Computed values

Compound	Space group	Functional	Remark	Result
cubic La4BiSb3	Pm-3m	PET-OMAD-S (machine-learned potential)	-	cell volume V (Z = 1) 276.3 Å³; volume per atom 34.54 Å³
cubic CdHg3Se4	P-43m	PET-OMat-S (machine-learned potential)	-	cell volume V (8 atoms) 244.8 Å³
rhombohedral CsNdS2	R-3m	MACE-MPA-0 (machine-learned potential)	-	cell volume V (hexagonal axes) 381.2 Å³; number of formula units Z 3
Ru2TiGe	Fm-3m	HSE06+D3	-	cell volume V 209.4 Å³; number of formula units Z 4; volume per atom 13.09 Å³
niningerite (MgS)	-	AM05	-	cell volume V 139.5 Å³; number of formula units Z 4
trigonal Li2SiN2	P-3m1	r²SCAN	-	cell volume V 39.35 Å³; number of formula units Z 1; volume per atom 7.870 Å³
cubic Ba2FeNbO6	Fm-3m	r²SCAN	not the ground state	cell volume V 534.1 Å³; number of atoms in the cell 40
orthorhombic Ta3WMo2	Amm2	EAM (force field)	-	cell volume V (12 atoms) 200.6 Å³
rhombohedral CsLaS2	R-3m	r²SCAN	-	cell volume V (hexagonal axes, 12 atoms) 394.9 Å³
rhombohedral PbCdSTe	R3m	r²SCAN	-	cell volume V (hexagonal axes, Z = 6) 653.5 Å³
YNiGe3	Cmmm	HSE	-	cell volume V (Z = 4) 355.4 Å³; volume per atom 17.77 Å³
monoclinic AgAs2	P21/c	r²SCAN	-	cell volume V 274.4 Å³; number of formula units Z 4; volume per atom 22.87 Å³
HgGaTeI3	P1	r2SCAN+rVV10	-	cell volume V (6 atoms) 233.3 Å³
Cs2MoZnF6	Fm-3m	MACE-MPA-0 (machine-learned potential)	-	cell volume V (Z = 4) 984.0 Å³
hexagonal Fe5Ge3B	P63/mcm	r²SCAN	-	cell volume V (18 atoms) 204.8 Å³; volume per atom 11.38 Å³
tetragonal KSrMgF5	P4/nmm	r2SCAN+rVV10	-	cell volume V 217.9 Å³; number of atoms in the cell 16; volume per atom 13.62 Å³